DFT results

Formula & Symmetry & System & Functional & Remark & Average of the 6 shortest interatomic distances from the doping site [Å] \\
\hline
MnBi₂GeS₆ & R3, no. 146 & Cd_Bi (site 1 of 2), 1/6 substitution & DFT (r2SCAN) & not the ground state & 2.734 \\